crystal	space group	theory	result
ordered In0.25Ga0.75Te0.25Se0.75	#8	rVV10	conventional cell volume 457.0 Å³; number of atoms in the cell 16; volume per atom 28.56 Å³
B20 PtAl	P213	MACE-MPA-0 (machine-learned potential)	conventional cell volume (Z = 4) 117.3 Å³
Ir3Pt4Cu	#123	r2SCAN+rVV10	conventional cell volume (8 atoms) 114.3 Å³
CuInSnTe2Se2	#1	DFT (r2SCAN)	conventional cell volume 210.0 Å³; number of formula units Z 1
CsRbK2OI2	#107	r2SCAN+D3(BJ)	conventional cell volume 528.2 Å³; number of formula units Z 2
MgZn3Se4	#121	HSEsol	conventional cell volume 371.0 Å³; number of formula units Z 2
MoCr2Si6	#21	DFT-PBE	conventional cell volume 225.9 Å³; number of formula units Z 2
NiFeF6	#14	r2SCAN+U	conventional cell volume 184.3 Å³; number of atoms in the cell 16
Ca6GeO8	#225	hybrid DFT (HSE06)	conventional cell volume 831.0 Å³; number of formula units Z 4
ZrSn2S5Se	#156	rVV10	conventional cell volume 216.0 Å³; number of formula units Z 1; volume per atom 24.00 Å³
Al3PAs2	#156	DFT-PBE	conventional cell volume (Z = 2) 271.4 Å³
SbB7N8	#38	rev-vdW-DF2	conventional cell volume (32 atoms) 323.0 Å³